DFT results

Task: estimate the HSE06 with spin–orbit coupling result for p-type conduction in CsH5N2 (#62) (remark: The holes are so heavy that they may hop rather than move in bands, which the calculation assumes).
Answer: Seebeck coefficient (1e+18 cm⁻³ doping, 900 K) 836 uV/K, Seebeck coefficient (1e+19 cm⁻³ doping, 900 K) 638 uV/K, Seebeck coefficient (1e+20 cm⁻³ doping, 900 K) 439 uV/K and Seebeck coefficient (1e+21 cm⁻³ doping, 900 K) 238 uV/K

Q: What does HSE06 with spin–orbit coupling give for p-type conduction in strontium bismuth oxide (SrBi2O4) (#12)?
A: The Seebeck coefficient (1e+18 cm⁻³ doping, 900 K) is 789 uV/K, the Seebeck coefficient (1e+19 cm⁻³ doping, 900 K) is 590 uV/K, the Seebeck coefficient (1e+20 cm⁻³ doping, 900 K) is 392 uV/K and the Seebeck coefficient (1e+21 cm⁻³ doping, 900 K) is 194 uV/K.